Zn$_5$CuRh$_4$ (space group P4/mmm); DFT-r2SCAN; E_above_hull 29 meV per atom; cohesive energy 3.69 eV/atom; total DOS at the Fermi energy 0.36 per eV per atom; unenhanced Sommerfeld coefficient γ 8.5 mJ/(mol K²); theoretical density 10.13 g/cm³
NaGe$_3$P$_3$ (space group Pmc2$_1$); r²SCAN, quasi-harmonic to first order, at constant pressure, with the electrons' part, if any; r2SCAN-calculated heat capacity Cp at 300 K 158.2 J/(mol K)
Tl$_3$PS$_4$ (space group Pnma); r²SCAN+rVV10; C$_V$ at 50 K 92.0 J/(mol K); C$_V$ at 100 K 132.0 J/(mol K); C$_V$ at 200 K 167.2 J/(mol K); C$_V$ at 298 K 181.6 J/(mol K); C$_V$ at 600 K 194.4 J/(mol K); C$_V$ at 1000 K 197.6 J/(mol K)
Ca2PtInO6 (space group P21/c); DFT-r2SCAN; E_above_hull 52 meV per atom; cohesive energy 4.91 eV/atom; total DOS at the Fermi energy 0.43 per eV per atom; unenhanced Sommerfeld coefficient γ 10.1 mJ/(mol K²); theoretical density 6.59 g/cm³; formation energy per atom including spin-orbit coupling -2.002 eV/atom
SnYSr$_2$O$_6$ (space group P2$_1$/c); DFT-r2SCAN; E_above_hull 89 meV per atom; cohesive energy 5.54 eV/atom; total DOS at the Fermi energy 0.54 per eV per atom; unenhanced Sommerfeld coefficient γ 12.6 mJ/(mol K²); theoretical density 5.48 g/cm³; formation energy per atom including spin-orbit coupling -2.736 eV/atom
Li5NBr2 (space group Immm); DFT-r2SCAN; vibrational entropy S$_{vib}$ at T = 50 K 23.2 J/(mol K); vibrational entropy S$_{vib}$ at T = 100 K 66.4 J/(mol K); vibrational entropy S$_{vib}$ at T = 200 K 143.2 J/(mol K); vibrational entropy S$_{vib}$ at T = 298 K 204.0 J/(mol K); vibrational entropy S$_{vib}$ at T = 600 K 328.8 J/(mol K); vibrational entropy S$_{vib}$ at T = 1000 K 427.2 J/(mol K)
TlPtLa (space group P$\bar{6}$2m); DFT-r2SCAN; E_above_hull 0.0 meV per atom; cohesive energy 4.83 eV/atom; total DOS at the Fermi energy 0.68 per eV per atom; unenhanced Sommerfeld coefficient γ 4.80 mJ/(mol K²); theoretical density 12.14 g/cm³; formation energy per atom including spin-orbit coupling -0.930 eV/atom
InAg$_4$Sc (space group P6/mmm); DFT-r2SCAN; E_above_hull 94 meV per atom; cohesive energy 3.11 eV/atom; total DOS at the Fermi energy 0.54 per eV per atom; unenhanced Sommerfeld coefficient γ 7.68 mJ/(mol K²); theoretical density 8.51 g/cm³